- Ho2Ni2Pb in Cmmm: r2SCAN meta-GGA intrinsic resistivity at 300 K 24 μΩ cm
- Ba2PdCuSb2 in P-6m2: r2SCAN meta-GGA (remark: doubtful) intrinsic resistivity at 300 K 27 μΩ cm
- Zr4AuGe in I422: DFT (PBEsol) intrinsic resistivity at 300 K 97 μΩ cm
- Nb3Ru in P4/mmm: r2SCAN meta-GGA intrinsic resistivity at 300 K 9 μΩ cm